| Formula | Symmetry | Theory | Linear specific heat coefficient γ [mJ/(mol K²)] |
|---|---|---|---|
| Mo2NbS4 | C2/m, No. 12 | PBEsol+DMFT | 6.888 |
| Ru3FeSc4 | Im-3m, No. 229 | PBEsol+DMFT | 60.416 |